- Tl2Hg3Se4 (C2/c): MS2 cell volume (36 atoms) 1003 Å³, volume per atom 27.86 Å³
- NiSi8As8S7 (P1): r²SCAN+rVV10 unit-cell volume (Z = 1) 528.7 Å³
- Lu3Sb5O12 (I-43m): MACE-MPA-0 (machine-learned potential) cell volume V (80 atoms) 1247 Å³
- pentamagnesium digallide (C2/c): PBEsol unit-cell volume 563.4 Å³, number of atoms in the cell 28
- spinel cadmium gallate (Fd-3m): PBE unit-cell volume 667.0 Å³, number of atoms in the cell 56
- Cu4Hg2Ge2Te7S (P1): PET-OMAD-S+D3(BJ) (machine-learned potential) unit-cell volume 414.5 Å³, number of atoms in the cell 16
- Co4HfNbSi4 (Cmmm): PBE conventional cell volume (20 atoms) 263.6 Å³
- RhPtAl2 (Cmmm): r²SCAN+SOC volume of the unit cell 110.4 Å³, number of atoms in the cell 8, volume per atom 13.80 Å³
- InGaAs2 (P4/mmm): PBE cell volume (4 atoms) 89.69 Å³
- HfVP (Pnma): r2SCAN unit cell volume 178.2 Å³, number of atoms in the cell 12
- Cu2GeSeTe2 (Cmc2_1): r²SCAN+rVV10 cell volume (24 atoms) 591.1 Å³
- Li3PuO4 (I4/mmm): SevenNet-0 (machine-learned potential) unit cell volume (Z = 2) 165.5 Å³, volume per atom 10.34 Å³
- antiperovskite La3InN (Pm-3m): PBEsol unit cell volume (Z = 1) 129.8 Å³
- holmium gallium garnet (Ho3Ga5O12): r2SCAN conventional cell volume (160 atoms) 1830 Å³, volume per atom 11.44 Å³
- NaHoCd2O4 (Cmmm): r2SCAN unit cell volume 211.0 Å³, number of atoms in the cell 16
- Y5MgIn3 (P6_3/mcm): r2SCAN cell volume (18 atoms) 496.4 Å³
- La2SnI2 (P-3m1): rVV10 unit cell volume (5 atoms) 203.4 Å³
- TiPtS2Se2 (P-3m1): GFN1-xTB (tight binding) (remark: doubtful: it relaxed to a cell whose proportions differ from the given one's by over 8%) cell volume (12 atoms) 212.8 Å³
- Ba4MgAgSn4 (Cm): PET-OMat-S (machine-learned potential) unit cell volume 704.3 Å³, number of formula units Z 2, volume per atom 35.22 Å³
- LiH4WNS4 (I-4): r²SCAN+rVV10 cell volume V 368.6 Å³, number of atoms in the cell 22
- TlHgPuBr6 (P-31c): r²SCAN+U volume of the conventional unit cell (18 atoms) 673.6 Å³
- Sn2GeSeTe2 (P3m1): PET-OMAD-S (machine-learned potential) volume of the conventional unit cell (Z = 1) 166.5 Å³, volume per atom 27.75 Å³
- W3Pt (Pm-3n): TM unit cell volume (Z = 2) 125.1 Å³, volume per atom 15.64 Å³
- Ca3ScNBi2 (Immm): PET-OMat-S (machine-learned potential) conventional cell volume (Z = 2) 357.5 Å³
- SrYOsO6 (P-31c): r2SCAN unit cell volume (18 atoms) 271.3 Å³
- TiTaAgCu2 (I4mm): r2SCAN unit-cell volume 149.7 Å³, number of formula units Z 2
- LiMn2O4 (P-3m1): r²SCAN+U unit cell volume (14 atoms) 136.1 Å³, volume per atom 9.720 Å³
- La2Sc (Cmcm): SG4 volume of the conventional unit cell 372.2 Å³, number of formula units Z 4
- CdVF4 (P2/c): r2SCAN volume of the unit cell 162.4 Å³, number of atoms in the cell 12, volume per atom 13.53 Å³
- RaCu(AsO4)F (P2_12_12_1): r²SCAN+U unit cell volume (Z = 4) 461.8 Å³, volume per atom 14.43 Å³
- Ti2PdS6 (P-1): HSE06+D3 unit cell volume 173.2 Å³, number of atoms in the cell 9
- Ag7Sn (Fm-3m): r2SCAN unit cell volume 575.4 Å³, number of formula units Z 4